First-principles data

1. cubic Nb4Mn8Sn3Ge (Pm-3m): r²SCAN cell volume 257.9 Å³, number of atoms in the cell 16, volume per atom 16.12 Å³
2. HfZnIn2 (P4/mmm): rMS-RPBEl cell volume 79.20 Å³, number of atoms in the cell 4, volume per atom 19.80 Å³
3. tetragonal CsMgAs (P4/nmm): PBE cell volume V (Z = 2) 194.1 Å³
4. tetragonal LiBiZr2O6 (P4/mmm): PBE volume of the unit cell (Z = 1) 141.0 Å³
5. orthorhombic magnesium chromate(VI) (Cmcm): r²SCAN unit-cell volume 289.2 Å³, number of formula units Z 4, volume per atom 12.05 Å³
6. ScIn3Bi2O4 (Amm2): PBEsol volume of the unit cell 369.7 Å³, number of atoms in the cell 20
7. orthorhombic BaIn2Te2Se2 (Cccm): r2SCAN+rVV10 unit cell volume 972.4 Å³, number of atoms in the cell 28, volume per atom 34.73 Å³
8. cubic NaPbRhH6 (F-43m): r²SCAN volume of the conventional unit cell 402.5 Å³, number of formula units Z 4
9. trigonal Pb2HgZnS4 (P3m1): HISS unit cell volume 222.9 Å³, number of atoms in the cell 8, volume per atom 27.86 Å³
10. orthorhombic Cs4H3Br (Pmmm): LDA volume of the conventional unit cell 271.1 Å³, number of atoms in the cell 8
11. TlScS2 (P63/mmc): r2SCAN+rVV10 volume of the conventional unit cell (8 atoms) 182.4 Å³, volume per atom 22.80 Å³
12. MgGa12Al6 (R-3): r²SCAN volume of the unit cell (hexagonal axes, 57 atoms) 971.9 Å³
13. CSi2 (P3m1): Tersoff (force field) unit cell volume (6 atoms) 77.59 Å³
14. Sc4Au2CuGa (R-3m): PET-OMat-S (machine-learned potential) unit cell volume (hexagonal axes, Z = 3) 457.3 Å³, volume per atom 19.06 Å³
15. CuNi4O5 (C2/m): r2SCAN+U+rVV10 unit-cell volume 182.4 Å³, number of atoms in the cell 20
16. orthorhombic AuHg2InS4 (Pmn2_1): MACE-MPA-0 (machine-learned potential) unit cell volume 427.4 Å³, number of atoms in the cell 16
17. orthorhombic dititanium carbide (Cmcm): MACE-MPA-0 (machine-learned potential) unit-cell volume 157.3 Å³, number of formula units Z 4
18. monoclinic Cs2PtTe2 (C2/m): TM cell volume (Z = 2) 372.7 Å³
19. Ag2ZrSiO5 (Pnma): HSEsol unit cell volume 447.5 Å³, number of formula units Z 4
20. tetragonal Zn5CN2 (I-4m2): r2SCAN+rVV10 unit cell volume (16 atoms) 189.6 Å³
21. TmIn3 (Pm-3m): r2SCAN0 unit cell volume (Z = 1) 94.92 Å³, volume per atom 23.73 Å³
22. orthorhombic Sc4Bi3Te (Cmmm): PBEsol cell volume V 412.1 Å³, number of atoms in the cell 16
23. tetragonal EuCu4Sn2 (I4/mcm): PBEsol volume of the unit cell (28 atoms) 492.4 Å³
24. Co2N (Pnnm): mBEEF unit cell volume (6 atoms) 52.42 Å³
25. Ti4BO (P2/m): MACE-MPA-0 (machine-learned potential) unit cell volume (Z = 1) 78.47 Å³
26. orthorhombic dipotassium tritelluride (Pnma): PET-OMat-S (machine-learned potential) unit-cell volume (Z = 4) 789.1 Å³, volume per atom 39.46 Å³
27. monoclinic CdGa4Sb4Se (Cm): HSE06 unit cell volume (20 atoms) 578.8 Å³, volume per atom 28.94 Å³
28. Zr2TiAu (P42/mmc): r²SCAN cell volume V (Z = 2) 156.5 Å³
29. orthorhombic MoRu7 (Fmm2): r²SCAN cell volume (Z = 4) 439.2 Å³
30. tetragonal PbCdTeSe (P4/mmm): r²SCAN cell volume (4 atoms) 116.8 Å³, volume per atom 29.19 Å³
31. monoclinic Th2SnO5 (P2_1/m): r²SCAN unit cell volume 1296 Å³, number of formula units Z 10, volume per atom 16.20 Å³
32. monoclinic PbSn5Te6 (C2/m): LDA unit cell volume 738.6 Å³, number of atoms in the cell 24